First-principles data

We ran r2SCAN on BaCaNi in P21/m (-1% uniaxial strain along [100]) and found that its longest distance from Ni to its first shell of neighbours is 2.438 Å and its mean transverse strain is 0.328 %.
We ran PBEsol on orthorhombic Co3IrNi2Ru2 in Pmmm and found that its longest distance from Ni to its first shell of neighbours is 2.584 Å.